Sr2ScNbO6 (space group Amm2, orthorhombic)
functional: PBE
volume of the conventional unit cell (20 atoms): 276.6 Å³
volume per atom: 13.83 Å³

W3SiGe5 (space group C2, monoclinic)
functional: HISS+SOC
cell volume V: 259.3 Å³
number of formula units Z: 2

Mg4Ga2BiSbN8 (space group Pm, monoclinic)
functional: r²SCAN
cell volume V (16 atoms): 211.9 Å³

ZrSi2 (space group Cmcm)
functional: r²SCAN+SOC
conventional cell volume (Z = 4): 201.0 Å³

In4Ga3AlN8 (space group P3m1, trigonal)
functional: r²SCAN
unit cell volume (16 atoms): 213.9 Å³

Li2SrSnTe4 (space group I-42m)
functional: HSE06
unit cell volume (Z = 2): 513.0 Å³

CsPaSe3 (space group Pm-3m, cubic)
functional: r²SCAN
unit cell volume: 168.3 Å³
number of atoms in the cell: 5

Cu2ScAlCl8 (space group C2, monoclinic)
functional: PBEsol
remark: doubtful: it relaxed to a cell whose proportions differ from the given one's by over 8%
cell volume V: 606.3 Å³
number of formula units Z: 2

Co2Sn3 (space group P63/mmc, hexagonal)
functional: r²SCAN+rVV10
cell volume V: 181.0 Å³
number of formula units Z: 2

SrCa2Te3 (space group P-3m1, trigonal)
functional: PBEsol
volume of the conventional unit cell: 197.1 Å³
number of formula units Z: 1

MgCdZn2O4 (space group I4/mmm, tetragonal)
functional: PBE+D3
conventional cell volume: 349.0 Å³
number of formula units Z: 4

Re3B (space group Cmcm, orthorhombic)
functional: optB86b-vdW
conventional cell volume: 198.4 Å³
number of atoms in the cell: 16
volume per atom: 12.40 Å³

iron diboride (FeB2) (space group P6/mmm, hexagonal)
functional: PBEsol
volume of the conventional unit cell (3 atoms): 21.16 Å³
volume per atom: 7.054 Å³

K5LiO2Po (space group P4/mmm)
functional: r²SCAN
volume of the conventional unit cell (Z = 1): 264.9 Å³

HfWN2 (space group P-6)
functional: BEEF-vdW
volume of the unit cell: 140.5 Å³
number of atoms in the cell: 12

Mg2LiAlTe4 (space group I-42m, tetragonal)
functional: r²SCAN
cell volume V (Z = 2): 511.9 Å³

Pt3SnBi5 (space group P31m, trigonal)
functional: PBEsol
cell volume V: 225.8 Å³
number of formula units Z: 1
volume per atom: 25.09 Å³

MnFeCoAs (space group Cmcm, orthorhombic)
functional: r²SCAN
volume of the conventional unit cell (16 atoms): 217.1 Å³

PbGe2Te3 (space group P-3m1, trigonal)
functional: PBEsol
unit cell volume (6 atoms): 169.7 Å³
volume per atom: 28.28 Å³

CaO (space group P63/mmc)
functional: MACE-MPA-0 (machine-learned potential)
volume of the conventional unit cell (Z = 2): 67.03 Å³

CuAu3In5Sn3 (space group Cm, monoclinic)
functional: r²SCAN
conventional cell volume: 563.6 Å³
number of atoms in the cell: 24

Sc4Ti3O12 (space group P-1, triclinic)
functional: r²SCAN
cell volume V (38 atoms): 407.7 Å³

Na2TaBiO6 (space group R3, rhombohedral)
functional: MACE-MPA-0 (machine-learned potential)
conventional cell volume (hexagonal axes, 30 atoms): 391.4 Å³
volume per atom: 13.05 Å³

ZrGe2N4 (space group I-42d, tetragonal)
functional: HSE06
cell volume: 326.5 Å³
number of atoms in the cell: 28